First-principles data

crystal  symmetry  method  remark  result
Re2FePd  P-6m2  r2SCAN  -  crystal density 15.88 g/cm^3; energy relative to the most stable decomposition products 219 meV atom⁻¹; cohesive energy of the solid 5.81 eV per atom; electronic DOS g(E_F) 0.86 per eV per atom
MnP2  Pnnm  r2SCAN  -  crystal density 4.77 g/cm^3; energy relative to the most stable decomposition products 46 meV atom⁻¹; cohesive energy of the solid 3.73 eV per atom; electronic DOS g(E_F) 0.31 per eV per atom
Au2MnZr  P4/nmm  r2SCAN  -  crystal density 12.42 g/cm^3; energy relative to the most stable decomposition products 42 meV atom⁻¹; cohesive energy of the solid 4.43 eV per atom; electronic DOS g(E_F) 0.40 per eV per atom
YPd5Tl2  I4/mmm  r2SCAN  -  crystal density 10.43 g/cm^3; energy relative to the most stable decomposition products 129 meV atom⁻¹; cohesive energy of the solid 4.03 eV per atom; electronic DOS g(E_F) 0.22 per eV per atom
CaSnC2O6  P2_1/c  r2SCAN  -  crystal density 3.64 g/cm^3; energy relative to the most stable decomposition products 87 meV atom⁻¹; cohesive energy of the solid 5.66 eV per atom
Hf2SiN4  Fddd  r2SCAN  -  crystal density 8.96 g/cm^3; energy relative to the most stable decomposition products 101 meV atom⁻¹; cohesive energy of the solid 6.80 eV per atom
PbZrTe  P4/nmm  PBEsol  -  crystal density 9.441 g/cm^3; mean nearest-neighbour distance 2.997 Å; a-axis length 4.148 Å; c-axis length 8.711 Å; mean Pb-site bond distance (CN = 8) 3.039 Å
amorphous Si95Al5 oxynitride with 44% N  -  r2SCAN+rVV10  a learned potential made the glass  volumetric mass density 2.63 g/cm^3
W3V2Nb3  Cmmm  r2SCAN  -  crystal density 12.08 g/cm^3; mean nearest-neighbour distance 2.732 Å; a-axis length 8.974 Å; unit cell dimension b 9.013 Å; c-axis length 3.169 Å; avg. distance from V to its 8 NNs 2.751 Å
amorphous Ga0.05As0.3Sb0.15Se0.5  -  r2SCAN+rVV10  a learned potential made the glass  mass per unit volume 4.818 g/cm^3; Young's modulus E 19.911 GPa; CN_avg 2.630; mean nearest-neighbour bond distance 2.511 Å; E_form -0.133 eV per atom
ZnSr2O3  Immm  r2SCAN+U  -  crystal density 5.35 g/cm^3; energy relative to the most stable decomposition products 90 meV atom⁻¹
VBi2RbO6  Cc  r2SCAN+rVV10  -  crystal density 6.38 g/cm^3; energy relative to the most stable decomposition products 29 meV atom⁻¹; cohesive energy of the solid 4.76 eV per atom